Computed values

1. Li2NaNbSe4 [I-42m]: PBEsol formation energy from the elements -0.93 eV atom⁻¹